DFT results

r2SCAN predicts that Y3CrAl3Si2 (P-62m) has a heat of formation of -0.63 eV/atom.